DFT results

Q: What does hybrid DFT (HSE06) give for SrHfO3 [Imma, #74]?
A: The volume of the conventional unit cell (Z = 4) is 273.6 Å³ and the volume per atom is 13.68 Å³.

Q: What does DFT (PBEsol) give for Co7Sn [Fm-3m, #225]?
A: The volume of the conventional unit cell (Z = 4) is 368.7 Å³.

Task: estimate the DFT (r2SCAN) result for NdNi4In [F-43m, #216].
Answer: volume of the conventional unit cell 355.2 Å³, number of formula units Z 4 and volume per atom 14.80 Å³

Q: What does r2SCAN+rVV10 give for B2H5Cl [P21, #4]?
A: The volume of the conventional unit cell (Z = 2) is 196.5 Å³.

Task: estimate the DFT (r2SCAN) result for ordered Hf0.25Ti0.75Zn [I4/mmm, #139].
Answer: volume of the conventional unit cell 254.3 Å³ and number of atoms in the cell 16

Q: What does DFT (r2SCAN) give for Ir2(SO4)3 [R-3, #148]?
A: The volume of the conventional unit cell (hexagonal axes, 102 atoms) is 1283 Å³ and the volume per atom is 12.58 Å³.

Task: estimate the vdW-DF3-opt2 result for VCo3 [P63/mmc, #194].
Answer: volume of the conventional unit cell (24 atoms) 253.9 Å³ and volume per atom 10.58 Å³

Task: estimate the SevenNet-l3i5 (machine-learned potential) result for Cd3Zn4S7 [R3m].
Answer: volume of the conventional unit cell (hexagonal axes, 42 atoms) 952.0 Å³ and volume per atom 22.67 Å³

Task: estimate the rev-vdW-DF2 result for TiAlC2 [P4/mmm, #123].
Answer: volume of the conventional unit cell (4 atoms) 40.00 Å³ and volume per atom 9.999 Å³

Task: estimate the DFT (PBEsol) result for CuAg5Sn2Sb2 [Pm, #6].
Answer: volume of the conventional unit cell (Z = 1) 201.3 Å³

Q: What does PBE+U give for EuFe2Co2Ge2 [Pnnm, #58]?
A: The volume of the conventional unit cell is 212.5 Å³ and the number of formula units Z is 2.

Task: estimate the DFT (PBEsol) result for Cu2SnO4 [Fd-3m].
Answer: volume of the conventional unit cell 632.9 Å³ and number of formula units Z 8

Q: What does r2SCAN+rVV10 give for TlAg2IrBr8 [P2/m, #10]?
A: The volume of the conventional unit cell is 329.6 Å³ and the number of formula units Z is 1.

Q: What does r2SCAN+D4 give for AgInBi [Immm]?
A: The volume of the conventional unit cell is 294.8 Å³ and the number of atoms in the cell is 12.

Task: estimate the PET-OMat-S (machine-learned potential) result for Cs4Mg2SnSi [Amm2, #38].
Answer: volume of the conventional unit cell 733.6 Å³ and number of formula units Z 2

Task: estimate the DFT (r2SCAN) result for Hg4GeS6 [Cc, #9].
Answer: volume of the conventional unit cell (Z = 4) 1068 Å³

Q: What does MACE-MPA-0 (machine-learned potential) give for Fe2CoNi [Pmmm]?
A: The volume of the conventional unit cell is 45.91 Å³ and the number of atoms in the cell is 4.

Task: estimate the MEAM (force field) result for WNi3 [P63/mmc, #194].
Answer: volume of the conventional unit cell 94.16 Å³, number of atoms in the cell 8 and volume per atom 11.77 Å³

Q: What does DFT (r2SCAN) give for δ-AuSn?
A: The volume of the conventional unit cell (Z = 2) is 92.02 Å³ and the volume per atom is 23.00 Å³.

Task: estimate the rVV10 result for Zr3TaS8 [R-3m, #166].
Answer: volume of the conventional unit cell (hexagonal axes, 36 atoms) 812.7 Å³

Task: estimate the DFT (r2SCAN) result for LaRuSn [Pnma, #62].
Answer: volume of the conventional unit cell (Z = 4) 287.9 Å³

Q: What does DFT (LDA) give for Ca4Hf3SnO12 [P-1]?
A: The volume of the conventional unit cell (20 atoms) is 242.7 Å³ and the volume per atom is 12.13 Å³.

Task: estimate the SevenNet-l3i5 (machine-learned potential) result for B3 BeSe.
Answer: volume of the conventional unit cell 139.2 Å³ and number of formula units Z 4

Task: estimate the DFT (PBEsol) result for Cr [Im-3m, #229].
Answer: volume of the conventional unit cell (2 atoms) 22.25 Å³ and volume per atom 11.12 Å³

Q: What does DFT (PBEsol) give for YThNi4B4C2 [Cmmm]?
A: The volume of the conventional unit cell (24 atoms) is 262.1 Å³ and the volume per atom is 10.92 Å³.

Task: estimate the r2SCAN+rVV10 result for C16H15FN2O4 [P-1].
Answer: volume of the conventional unit cell (Z = 2) 740.2 Å³

Task: estimate the DFT (PBEsol) result for CaYCuSi [F-43m, #216].
Answer: volume of the conventional unit cell (Z = 4) 333.4 Å³ and volume per atom 20.84 Å³

Q: What does WC give for CuTe [P63/mmc, #194]?
A: The volume of the conventional unit cell is 297.6 Å³ and the number of formula units Z is 6.

Task: estimate the DFT (r2SCAN) result for Os3IrB4 [Pmm2].
Answer: volume of the conventional unit cell 83.20 Å³, number of atoms in the cell 8 and volume per atom 10.40 Å³

Task: estimate the DFT (PBEsol) result for B19′ PdTi.
Answer: volume of the conventional unit cell 60.28 Å³ and number of formula units Z 2

Task: estimate the PET-MAD-S 1.6 (machine-learned potential) result for Cs2Nb2TeSSe4 [P1, #1].
Answer: volume of the conventional unit cell 341.2 Å³, number of formula units Z 1 and volume per atom 34.12 Å³

Q: What does SevenNet-0 (machine-learned potential) give for Ba3Zr2NbO9 [P4/mmm, #123]?
A: The volume of the conventional unit cell is 226.4 Å³, the number of atoms in the cell is 15 and the volume per atom is 15.09 Å³.